DFT results

We ran r²SCAN+U on MnMoO4 (space group P63mc) and found that its net magnetic moment μ is 0.0 Bohr magnetons per atom.

We ran r2SCAN on NiAsP (space group P21) and found that its average volume per atom is 15 A^3/atom.

When LiCuSbO4 (space group Imma, #74) is calculated with HSE06, the calculated smallest valence-to-conduction band separation at the same k-point is 3.38 eV.

When KCoFeS2 (space group C222) is calculated with r2SCAN, the calculated band gap Eg is 0.2 eV.

We ran r²SCAN+rVV10 on PrPdIn (space group P-62m, #189) and found that its E_form is -0.9 eV atom⁻¹.

We ran r2SCAN on ErAl3C3 (space group P6_3/mmc, #194) and found that its flatness of the crystal's equilibrium form is 1, its weighted surface energy of the Wulff shape is 2.22 J m-2 and its Wadell sphericity of the Wulff polyhedron is 0.92.

When Ir3Sn2S2 (space group R-3m, #166) is calculated with PBEsol, the lowest zone-centre optic mode frequency (negative when imaginary) is -35.00 cm^-1.

When LiMgAlH6 (space group R3, #146) is calculated with r2SCAN, the density ρ is 1.28 g/cc, the ΔE vs. competing phases is 29 meV atom⁻¹ and the E_coh per atom is 2.54 eV atom⁻¹.